Computed values

Crystal; Symmetry; Method; dNN(Nb–N) [Å]; dNN(Nb–Ni) [Å]
Nb4Ni2N; Fd-3m, no. 227; DFT-r2SCAN; 2.15; 2.48